Simulation summary

compound & symmetry & theory & result \\
\hline
PtTl$_2$ & I4/mcm & DFT-r2SCAN & conventional cell volume (12 atoms) 271.8 Å³ \\
Mn5Si3-type Zr$_5$Si$_3$ & - & PBE+D3 & conventional cell volume (Z = 2) 298.7 Å³ \\
SiGe & Cm & PET-MAD-S 1.6 (machine-learned potential) & conventional cell volume 256.8 Å³; number of formula units Z 6 \\
2H-NbSe$_2$ & - & r2SCAN+rVV10 & conventional cell volume 135.0 Å³; number of formula units Z 2 \\
Y$_2$OS$_2$ & Ibam & DFT (LDA) & conventional cell volume (Z = 4) 364.7 Å³; volume per atom 18.23 Å³ \\
Ti$_3$PN$_2$ & P6$_3$/mmc & DFT-r2SCAN & conventional cell volume (12 atoms) 134.4 Å³; volume per atom 11.20 Å³ \\
PdPtSb2 & P-3m1 & DFT-r2SCAN & conventional cell volume (Z = 1) 83.16 Å³ \\
Pt6MgAl & Fm-3m & mBEEF & conventional cell volume 457.5 Å³; number of formula units Z 4 \\
BiInO$_2$Te & I4mm & SevenNet-0 (machine-learned potential) & conventional cell volume 195.8 Å³; number of atoms in the cell 10 \\
PdCuIn$_2$ & P-6m2 & DFT-PBEsol & conventional cell volume 70.20 Å³; number of atoms in the cell 4; volume per atom 17.55 Å³ \\
perovskite NdCu3Mn4O12 & Im-3 & DFT-r2SCAN & conventional cell volume 384.4 Å³; number of formula units Z 2 \\
CoBiSb & P2$_1$/c & DFT-PBE & conventional cell volume 262.7 Å³; number of formula units Z 4; volume per atom 21.89 Å³ \\